First-principles data

Calculations on Sb(0001) on LiNbO3(11−20) (lithium niobate structure) with r2SCAN+rVV10 (remark: this method failed a lab check: a work of adhesion's change between two substrates) yield a work of separation of 0.32 J/m^2 and an effective work of adhesion min(W_sep, 2γ_metal) of 0.32 J/m^2.
Calculations on an AuCu3-type TmIn3(100)/tetragonal MgF2(100) junction with r2SCAN+rVV10 (remark: this method failed a lab check: work of separation) yield a work of separation of 0.98 J/m^2.
With r2SCAN+rVV10, we obtain for a hexagonal Mg(0001)/hexagonal SrAs(10-10) junction (remark: this method failed a lab check: work of separation) a work of separation of 1.05 J/m^2.
Calculations on an orthorhombic BaMgF4(010)/cubic GaAs(110) junction with r2SCAN+rVV10 yield a work of separation of 0.548 J/m^2, a closest atomic contact across the interface of 2.21 Å and an interfacial dipole of -1.03 eV.
With r2SCAN+rVV10, we obtain for a cubic PtAl(100)/orthorhombic InPO4(011) junction (remark: this method failed a lab check: work of separation) a work of separation of 1.41 J/m^2.
Calculations on a hexagonal Nb2AlC(0001)/tetragonal CoPt(101) junction with r2SCAN+rVV10 yield a work of separation of 5.19 J/m^2, a closest atomic contact across the interface of 2.48 Å and a contact potential difference Φ(film) − Φ(substrate) of -0.25 eV.
With r2SCAN+rVV10, we obtain for a trigonal CaO2H2(0001)/orthorhombic SrGd2O4(100) junction a work of separation of 0.816 J/m^2, a closest atomic contact across the interface of 0.994 Å and an interfacial dipole of 0.134 eV.
Calculations on a tetragonal Mo5Si3(101)/hexagonal Mg(0001) junction with r2SCAN+rVV10 yield a work of separation of 2.44 J/m^2, a closest atomic contact across the interface of 2.62 Å and a contact potential difference Φ(film) − Φ(substrate) of 0.740 eV.
Calculations on an orthorhombic IrGe(001)/tetragonal CaMoO4(001) junction with r2SCAN+rVV10 (remark: this method failed a lab check: work of separation) yield a work of separation of 0.55 J/m^2.
Calculations on a cubic Ba3SnO(110)/monoclinic As2Se3(010) junction with r2SCAN+rVV10 (remark: this method failed a lab check: work of separation) yield a work of separation of 1.19 J/m^2.
With r2SCAN+rVV10, we obtain for a trigonal CaO2H2(0001)/wurtz-stannite Cu2ZnSiS4(010) junction a work of separation of 0.267 J/m^2, a closest atomic contact across the interface of 2.61 Å and an interfacial dipole of -0.374 eV.
Calculations on a cubic ZrN(100)/cubic Tl2PtCl6(100) junction with r2SCAN+rVV10 (remark: this method failed a lab check: work of separation) yield a work of separation of 0.840 J/m^2.